First-principles data

[SevenNet-0 (machine-learned potential)] double perovskite NbAlSr₂O₆: conventional cell volume (Z = 4) = 489.7 Å³, volume per atom = 12.24 Å³
[PBEsol] Sn₂CuCo₂Ni (Immm, #71): unit cell volume (Z = 2) = 168.5 Å³, volume per atom = 14.04 Å³
[r²SCAN] Ir₄Ta₂ScYSb₃P (Pm, #6): conventional cell volume (12 atoms) = 243.7 Å³
[PBEsol] Al₅P₄Sb (I4̄, #82): unit-cell volume (20 atoms) = 438.4 Å³
[r²SCAN] ZnTe (P63/mmc) (remark: doubtful: it relaxed to a cell whose proportions differ from the given one's by over 8%): unit cell volume = 121.6 Å³, number of formula units Z = 2
[r2SCAN+rVV10] Y3CuAs2O2 (P21/m): cell volume V = 1433 Å³, number of atoms in the cell = 80
[PBE] hexagonal YAlO3 (P63/mmc): cell volume V (10 atoms) = 120.1 Å³
[r2SCAN+rVV10] Mo₄Dy₂LiKO₁₆ (C2/c, #15): volume of the conventional unit cell = 1229 Å³, number of atoms in the cell = 96
[PBE] HfSeN₂S (I4̄m2, #119): cell volume (Z = 2) = 160.5 Å³
[SevenNet-l3i5 (machine-learned potential)] PbSn₈ (I4/mmm, #139): unit cell volume = 512.5 Å³, number of atoms in the cell = 18
[PBEsol+D3(BJ)] CsRbLi4Cl6 (C2/m): volume of the conventional unit cell = 529.8 Å³, number of formula units Z = 2, volume per atom = 22.07 Å³
[SevenNet-l3i5 (machine-learned potential)] ZnCdO₂ (Pmn2₁, #31): unit cell volume = 116.0 Å³, number of atoms in the cell = 8
[PET-OMAD-S (machine-learned potential)] TaAlO₄ (I4₁md, #109): unit cell volume (24 atoms) = 247.4 Å³
[r²SCAN] Th₂CrN₃ (Immm, #71): volume of the unit cell = 175.7 Å³, number of formula units Z = 2
[PET-OMat-S (machine-learned potential)] Zn₄BeSe₃Te₂ (Imm2, #44): cell volume (20 atoms) = 491.7 Å³
[GFN1-xTB (tight binding)] B₇NAs₆ (R3, #146): conventional cell volume (hexagonal axes) = 497.5 Å³, number of atoms in the cell = 42, volume per atom = 11.84 Å³
[GFN1-xTB (tight binding)] Al₃BAs₄ (Amm2, #38): conventional cell volume (16 atoms) = 311.3 Å³
[MS0] AlFeBi₂O₆ (P4/mmm, #123) (remark: doubtful): cell volume (Z = 1) = 107.4 Å³
[AM05] cubic HfSrO₃ (Pm3̄m, #221): unit cell volume (Z = 1) = 68.89 Å³, volume per atom = 13.78 Å³
[optB88-vdW] w-BN (P6₃mc, #186): unit cell volume (Z = 2) = 24.23 Å³
[LDA] AgZn (R-3m): unit-cell volume (hexagonal axes, Z = 3) = 87.89 Å³, volume per atom = 14.65 Å³
[r2SCAN+D4] K₂CsBr₃ (Immm, #71): unit cell volume = 480.3 Å³, number of atoms in the cell = 12
[r²SCAN] Pd₃Mg₃Sc (R3m, #160): unit-cell volume (hexagonal axes, Z = 3) = 380.3 Å³
[r²SCAN] Mn₂NiCaO₅ (P2₁/m, #11): unit cell volume = 188.5 Å³, number of formula units Z = 2
[r2SCAN+D4] RhCuTe₄ (P2/m, #10): unit cell volume (6 atoms) = 150.0 Å³
[PBEsol] Ti2TaSi2 (P4/mbm): volume of the conventional unit cell (10 atoms) = 149.8 Å³, volume per atom = 14.98 Å³
[r²SCAN] AuPdAgF₆ (P4₂nm, #102): cell volume V = 270.9 Å³, number of formula units Z = 2
[PBEsol] RuSrO₃ (Cmcm, #63): unit cell volume (20 atoms) = 236.7 Å³
[r²SCAN] Tb₂O₂S (I4/mmm, #139): unit cell volume = 169.4 Å³, number of formula units Z = 2, volume per atom = 16.94 Å³
[r2SCAN+rVV10] La4Sn2I3 (P-3m1): unit-cell volume = 341.9 Å³, number of atoms in the cell = 9
[r²SCAN] RbNaLi6Si2O8 (C2/m): unit cell volume = 765.4 Å³, number of formula units Z = 4, volume per atom = 10.63 Å³
[r2SCAN+rVV10] Y4SnBiSe2 (P2/m): cell volume V (8 atoms) = 217.6 Å³